Calculated properties

Crystal, Symmetry, Method, Result
La2RuPt3As4, "P-4m2, tetragonal", r²SCAN, conventional cell volume 194.3 Å³; number of formula units Z 1; volume per atom 19.43 Å³
PbSn4S5, "I4/mmm, tetragonal", r²SCAN, conventional cell volume (20 atoms) 501.2 Å³; volume per atom 25.06 Å³
As2Te2S, "R-3m, rhombohedral", optB86b-vdW, "conventional cell volume (hexagonal axes, 15 atoms) 383.0 Å³; volume per atom 25.53 Å³"
K3RbSeS4, "R3m, rhombohedral", PBE, "conventional cell volume (hexagonal axes, 27 atoms) 877.6 Å³; volume per atom 32.50 Å³"
CaIrMnSi2, "I-4m2, tetragonal", vdW-DF-cx, conventional cell volume 163.2 Å³; number of formula units Z 2
Zn2InSb2, "I4/mmm, tetragonal", vdW-DF3-opt1, conventional cell volume (Z = 2) 241.7 Å³
Na2VNbO6, "Fm-3m, cubic", SevenNet-0 (machine-learned potential), conventional cell volume (40 atoms) 471.2 Å³
NaCu3I4, "P-43m, cubic", r2SCAN+rVV10, conventional cell volume 239.6 Å³; number of atoms in the cell 8
Pt3Fe3Cu2, Cmmm, r²SCAN, conventional cell volume (Z = 2) 213.8 Å³
MgAl2Se4, "R-3m, rhombohedral", HSE06, "conventional cell volume (hexagonal axes, 21 atoms) 534.7 Å³; volume per atom 25.46 Å³"
ZnAl, "R-3m, rhombohedral", BEEF-vdW, conventional cell volume (hexagonal axes) 192.2 Å³; number of formula units Z 6
HfAl8, "I4/mmm, tetragonal", r2SCAN+D3(BJ), conventional cell volume 293.1 Å³; number of formula units Z 2
Sr2Pd3Cu, "R-3m, rhombohedral", r²SCAN, conventional cell volume (hexagonal axes) 355.7 Å³; number of atoms in the cell 18; volume per atom 19.76 Å³
SnGe9, "R3m, rhombohedral", MACE-MPA-0 (machine-learned potential), conventional cell volume (hexagonal axes) 734.3 Å³; number of formula units Z 3
LaNdCuO4, "I4mm, tetragonal", PBE, conventional cell volume 194.9 Å³; number of formula units Z 2; volume per atom 13.92 Å³
TiMoCu2, P-6m2, PBE, conventional cell volume 57.32 Å³; number of formula units Z 1
GdCo4B, P6/mmm, PBE+U, conventional cell volume 150.2 Å³; number of atoms in the cell 12
K2SrTc2O5F2, P4/nmm, r²SCAN, conventional cell volume (Z = 2) 329.0 Å³; volume per atom 13.71 Å³
SrNi2Sn2, "P4/nmm, tetragonal", PBE, conventional cell volume (10 atoms) 211.6 Å³
BaZnGeSb2, "P-6m2, hexagonal", PET-MAD-S 1.6 (machine-learned potential), conventional cell volume (Z = 2) 329.5 Å³
NbNiB, "Pnma, orthorhombic", r²SCAN, conventional cell volume (Z = 4) 131.4 Å³
rock-salt burnt lime, "Fm-3m, cubic", r2SCANh, conventional cell volume 109.8 Å³; number of atoms in the cell 8
Mg2CuAgAl2, "C2/m, monoclinic", HSE06, conventional cell volume 205.5 Å³; number of formula units Z 2
In5GaAs2Sb4, "C2, monoclinic", PET-OMAD-S (machine-learned potential), conventional cell volume (24 atoms) 750.8 Å³
WMo2S5Se, "P3m1, trigonal", HSE06+D3(BJ), conventional cell volume 152.6 Å³; number of formula units Z 1
Nb3Mo(PO4)6, "R3, rhombohedral", r2SCAN+U, conventional cell volume (hexagonal axes) 1462 Å³; number of atoms in the cell 102
Fe2TaSn, "Fm-3m, cubic", r²SCAN, conventional cell volume (Z = 4) 234.9 Å³; volume per atom 14.68 Å³
La2Ni4Ge3As, "P4mm, tetragonal", r²SCAN, conventional cell volume 172.9 Å³; number of atoms in the cell 10
Ba2PI, "P-3m1, trigonal", PET-OMat-S (machine-learned potential), conventional cell volume (Z = 1) 164.7 Å³
AuTeI, P21/c, MS2, conventional cell volume 413.4 Å³; number of atoms in the cell 12
YZrBSe, "P63mc, hexagonal", PBE, conventional cell volume (8 atoms) 156.6 Å³
AuCu3O2, R-3m, MACE-MPA-0 (machine-learned potential), "conventional cell volume (hexagonal axes, Z = 3) 256.8 Å³"